Simulation summary

SrLa3Mg4 in I41/amd; PET-OMat-S (machine-learned potential); total energy with respect to the P4/mmm-ordered phase: -0.192 meV/atom